r²SCAN run on ZrBaGe2O7 (space group #5) finished: mean on-site interatomic force constant (IFC) for Ba = 143 N/m, mean on-site interatomic force constant (IFC) for Zr = 347 N/m, mean on-site interatomic force constant (IFC) for Ge = 563 N/m, mean on-site interatomic force constant (IFC) for O = 241 N/m
vdW-DF-cx run on GaMg2CuTe4 (space group #121) finished: hole eff. mass (directional harmonic avg.) = 0.395 m0
r²SCAN+U run on CrZnF5 (space group #15) finished: mass per unit volume = 4.19 g/cm³, energy above the convex hull of competing phases = 58 meV per atom
HSE run on RbCdCl2F (space group P4/mmm) finished: calculated bandgap = 3.94 eV
PBEsol with the coupling to phonons run on Cd4CaBa (space group #191) finished: electronic heat capacity coefficient γel = 22.21 mJ/(mol K²)
HSE06 with spin–orbit coupling run on Ba2Y2O5 (space group P4/mmm), electrons finished: maximum PF/τ at 300 K = 3.5 ×10¹⁰ W/(m K² s), maximum PF/τ at 600 K = 9.6 ×10¹⁰ W/(m K² s), maximum PF/τ at 900 K = 18 ×10¹⁰ W/(m K² s)
r²SCAN run on InTiHf3 (space group #63) finished: density of states at the Fermi level with spin-orbit coupling = 0.82 per eV per atom
HSE run on MgCrTi(PO4)3 (space group R3c) finished: largest sphere-integrated Cr moment magnitude = 2.41 μ_B
r²SCAN with HSE06 band edges run on Co5Ta4As5 (space group #82), germanium on the arsenic site, 8g position, fractional coordinates 0.09, 0.21, 0.75, growth environment where the defect forms most readily finished: E_f(q = +1, EF = E_VBM) = -0.08 eV, E_f(q = 0, EF = E_VBM) = 0.65 eV, E_f(q = -1, EF = E_VBM) = 1.51 eV
r²SCAN with HSE06 band edges run on CaCN2 (space group #166), sulfur on the nitrogen site finished: ZPL for capture of a valence-band hole (initial charge state 0) = 2.66 eV, dFC (hole capture, initial charge state 0) = 1.90 eV, mean phonon energy of the q → q + 1 hole-capture transition with q = 0 = 72 meV, lower limit of the Huang-Rhys parameter for hole capture at q = 0 = 26.3, classical barrier ΔEb for non-radiative hole capture in the 0 charge state = 0.08 eV
r²SCAN run on KAuC2 (space group P4/mmm) finished: electric field gradient Vzz at K = 3.54 ×10²¹ V/m², EFG asymmetry parameter η at the K site = 0.00, abs(CQ) for K = 5.16 MHz, frequency of the uppermost K NQR line = 2.58 MHz, EFG asymmetry parameter η at the C site = 0.00
GGA-PBEsol run on PtS (space group #131), neutral platinum vacancy, +1.5% biaxial strain in the (001) plane, 32-atom supercell finished: calculated largest gap near EF = 0.468 eV, calculated energy of the lowest unoccupied state relative to the highest occupied state = 0.000 eV; vs experiment: undoped PtS (tetragonal, B17, P42/mmc): optical gap 0.8 eV (polycrystal)